At the r2SCAN0 level, triclinic Ca16Zr15VO48 (space group P-1) shows a unit-cell volume (80 atoms) of 1008 Å³ and a volume per atom of 12.60 Å³.

According to PBE+D3(BJ), MoSTe (space group R3m) has a unit-cell volume (hexagonal axes) of 181.2 Å³ and a number of formula units Z of 3.

At the r2SCAN meta-GGA level, orthorhombic Ag2SiO3 (space group P212121) shows a unit-cell volume (Z = 4) of 322.3 Å³.

According to r2SCAN+rVV10, orthorhombic ordered BeTe0.5Se0.5 (space group Pca21) has a unit-cell volume (32 atoms) of 627.8 Å³ and a volume per atom of 19.62 Å³.

According to DFT-LDA, tetragonal Zr3ZnIn2 (space group P4/mmm) has a unit-cell volume (Z = 1) of 115.9 Å³ and a volume per atom of 19.32 Å³.

At the r2SCAN+rVV10 level, monoclinic LaGeSe3 (space group P21/c) shows a unit-cell volume of 531.4 Å³ and a number of formula units Z of 4.

At the r2SCAN+rVV10 level, orthorhombic K2PdTeS (space group Imm2) shows a unit-cell volume (10 atoms) of 278.6 Å³ and a volume per atom of 27.86 Å³.

According to DFT (PBEsol), cubic Cs2BiF6 (space group Fm-3m) has a unit-cell volume of 806.2 Å³ and a number of atoms in the cell of 36.

According to MACE-MPA-0 (machine-learned potential), tetragonal Ba4Hf3PbO12 (space group P4/mmm) has a unit-cell volume (Z = 1) of 305.4 Å³ and a volume per atom of 15.27 Å³.

At the r2SCAN+U level, NiFeO(AsO4) (space group P-1) shows a unit-cell volume of 349.4 Å³ and a number of atoms in the cell of 32.

At the r2SCAN meta-GGA level, rhombohedral Co3Ru4 (space group R-3m) shows a unit-cell volume (hexagonal axes, 21 atoms) of 262.9 Å³.

According to HSE06 hybrid DFT, monoclinic BaAs2P (space group C2/m) has a unit-cell volume of 429.9 Å³ and a number of formula units Z of 4.